We ran vdW-DF-cx on orthorhombic Hf2SnSiO8 (#25) and found that its cell volume (12 atoms) is 316.7 Å³.
When tetragonal FeSbO4 (ferric antimonate) (#109) is calculated with DFT-HSE06, the cell volume (24 atoms) is 263.8 Å³.
We ran rVV10 on hexagonal MoReTe4 (#187) and found that its cell volume (Z = 1) is 161.1 Å³.
We ran PET-OMat-S (machine-learned potential) on cubic TiAl2 (#225) and found that its cell volume is 238.9 Å³ and its number of formula units Z is 4.
When rock-salt strontium monotelluride is calculated with DFT (LDA), the cell volume is 278.6 Å³, the number of atoms in the cell is 8 and the volume per atom is 34.83 Å³.
We ran r²SCAN+SOC on tetragonal HfZrTa2Ge2 (#107) and found that its cell volume (12 atoms) is 221.0 Å³ and its volume per atom is 18.41 Å³.
When RbSbOF4 (P-1) is calculated with DFT-r2SCAN, the cell volume is 228.6 Å³ and the number of atoms in the cell is 14.
We ran DFT-r2SCAN on orthorhombic La2Pt4In3 (#64) and found that its cell volume is 775.8 Å³ and its number of formula units Z is 4.
We ran PBE0 on triclinic GdY7Si8O28 (#1) and found that its cell volume (44 atoms) is 568.9 Å³ and its volume per atom is 12.93 Å³.
We ran DFT-r2SCAN on Li4CrMn2P3 (C2/m) and found that its cell volume (40 atoms) is 596.0 Å³.
When SrTaO3(SO4) (R-3m) is calculated with DFT-r2SCAN, the cell volume (hexagonal axes) is 777.6 Å³ and the number of formula units Z is 6.
We ran HSE06+D3 on rhombohedral LiH3N3C3Se3Cl (#160) and found that its cell volume (hexagonal axes, 42 atoms) is 760.5 Å³ and its volume per atom is 18.11 Å³.
When trigonal Sr3CaIr2O9 (#164) is calculated with DFT-r2SCAN, the cell volume (15 atoms) is 199.5 Å³.
When orthorhombic CaAuSb (#38) is calculated with DFT-r2SCAN, the cell volume is 157.4 Å³ and the number of formula units Z is 2.
When rhombohedral Sc5In3 (#166) is calculated with DFT-r2SCAN, the cell volume (hexagonal axes) is 554.6 Å³ and the number of atoms in the cell is 24.
We ran r²SCAN-L on tetragonal YPd2Ge2 (#139) and found that its cell volume (Z = 2) is 184.5 Å³.